Calculated properties

## AgCuF3 (P-1)
r2SCAN results
E_hull: 0.0 meV/atom
cohesive energy of the solid: 3.46 eV/atom
crystal density: 6.11 g/cc

## Rb₅TlS₄ (Pmmn)
r2SCAN+rVV10 results
E_hull: 51 meV/atom
cohesive energy of the solid: 2.95 eV/atom
crystal density: 3.32 g/cc
energy of formation including the spin-orbit interaction: -1.065 eV/atom

## FrRbCu₂Po₂ (Cm)
r2SCAN+rVV10 results
E_hull: 86 meV/atom
crystal density: 6.61 g/cc
energy of formation including the spin-orbit interaction: -0.448 eV/atom
density of states at the Fermi level with spin-orbit coupling: 0.002 per eV per atom

## Cs₃CuCl₅ (Ibam)
r2SCAN+rVV10 results
E_hull: 24 meV/atom
cohesive energy of the solid: 3.29 eV/atom
crystal density: 3.55 g/cc

## xenotime-type ErAsO₄
r2SCAN results
remark: 4f levels left out
E_hull: 0.0 meV/atom
crystal density: 6.65 g/cc

## C₂H₇ClN₄O₄S (P1̄)
r2SCAN+rVV10 results
E_hull: 502 meV/atom
cohesive energy of the solid: 3.79 eV/atom
crystal density: 1.88 g/cc

## NaBa₄F₁₀ (C2/m)
r2SCAN results
E_hull: 12 meV/atom
cohesive energy of the solid: 4.93 eV/atom
crystal density: 4.57 g/cc

## Rb₂NiSnF₆ (Fm3̄m)
r2SCAN+U results
E_hull: 105 meV/atom
crystal density: 4.62 g/cc
energy of formation including the spin-orbit interaction: -2.604 eV/atom

## Tl₃NdPm₂S₆ (C2/m)
r2SCAN+rVV10 results
remark: 4f levels left out
E_hull: 0.0 meV/atom
crystal density: 6.27 g/cc
energy of formation including the spin-orbit interaction: -1.656 eV/atom

## NaLi₂PbF₈ (P2/m)
r2SCAN results
E_hull: 66 meV/atom
cohesive energy of the solid: 3.59 eV/atom
crystal density: 4.47 g/cc
energy of formation including the spin-orbit interaction: -2.397 eV/atom

## CsRb2KAu4 (R-3m)
r2SCAN results
E_hull: 30 meV/atom
cohesive energy of the solid: 2.40 eV/atom
crystal density: 6.79 g/cc
energy of formation including the spin-orbit interaction: -0.248 eV/atom

## Na₃La₂UTe₆ (C2/m)
r2SCAN+rVV10 results
E_hull: 1 meV/atom
cohesive energy of the solid: 4.22 eV/atom
crystal density: 5.54 g/cc
energy of formation including the spin-orbit interaction: -1.466 eV/atom

## Ba₃(Te₂O₅)(TeO₃)Br₂ (Pnma)
r2SCAN results
E_hull: 0.0 meV/atom
cohesive energy of the solid: 4.44 eV/atom
crystal density: 5.19 g/cc
energy of formation including the spin-orbit interaction: -2.035 eV/atom

## Sr₂ScRuO₆ (Fm3̄m)
r2SCAN results
E_hull: 8 meV/atom
cohesive energy of the solid: 5.86 eV/atom
crystal density: 5.45 g/cc

## La2W2O9 (P-1)
r2SCAN results
E_hull: 0.0 meV/atom
cohesive energy of the solid: 6.83 eV/atom
crystal density: 7.47 g/cc
energy of formation including the spin-orbit interaction: -3.025 eV/atom
experiment: formation enthalpy -3707 kJ/mol

## Gd2W4O15 (P-1)
r2SCAN results
E_hull: 29 meV/atom
cohesive energy of the solid: 6.64 eV/atom
crystal density: 6.86 g/cc
energy of formation including the spin-orbit interaction: -2.697 eV/atom